Mg₄LaAg intermetallic in P4/mmm, tetragonal was studied in PBEsol, where its bulk modulus K equals 43 GPa.
Within r2SCAN+rVV10, As₃Ga₅Te₃ in Pmm2, orthorhombic is found to have a bulk modulus K of 52 GPa.
Within r2SCAN, HfRhSn intermetallic in P6̄2m, hexagonal is found to have a bulk modulus K of 163 GPa.
Within r2SCAN+rVV10, MgMn3Se4 in Pmn21 is found to have a bulk modulus K of 54 GPa.